compound	symmetry	system	theory	result
HfPtAuZn	F4̄3m	-	r2SCAN meta-GGA	elastic stiffness C11 184 GPa; elastic stiffness C12 165 GPa; elastic stiffness C44 22.2 GPa
LaCu₄In₈	I4/mmm	-	r2SCAN meta-GGA	density of states at the Fermi level 0.34 per eV per atom
Y₆IrBi₂	P6̄2m	-	r²SCAN+rVV10	closest Y–Ir contact distance 2.88 Å; closest Y–Bi contact distance 3.25 Å
AgMgF₃ (112̄0) surface	R3̄c	top layer 2 F, then F, from the bulk band edges	r2SCAN meta-GGA	surface IP 7.0 eV